## Ge3SiO8 (space group P-4)
evGW0 from r2SCAN results
minimum direct band gap (evGW0): 8.19 eV